Calculated properties

With r²SCAN+U, we obtain for BaCoP2O7 (P-1, triclinic) (at 600 K) a phonon frequency below which 50% of the heat is carried for a grain size of 100 nm of 54 cm⁻¹ and a phonon frequency below which 90% of the heat is carried for a grain size of 100 nm of 539 cm⁻¹.
Calculations on the (101) surface of TiNb2Ru3 (P4/mmm) (11.6 Å film) with r²SCAN+SOC yield a N(E) within ~0.2 eV of E_F of 0.609 states/eV per atom.
Calculations on Ti6MnSe2 (P-62m) with r²SCAN (remark: metallic, and in good metals electrons carry most of the heat) yield a B/G ratio of 1.87, a longitudinal sound velocity of 6.13 km s⁻¹, a transverse sound velocity of 3.43 km s⁻¹, an average elastic wave velocity v_m of 3.81 km s⁻¹, a Debye temperature (Θ_D) of 453 K and a minimum phonon thermal conductivity of 1.2 W/m-K.
Calculations on Zr3V2CrAs3 (I4/mmm, tetragonal) with PBEsol yield a theoretical density of 7.48 g/cm3, a formation energy ΔE_cp relative to the most competing phases of 44 meV per atom and an electronic density of states at the Fermi level N(E_F) of 0.72 per eV per atom.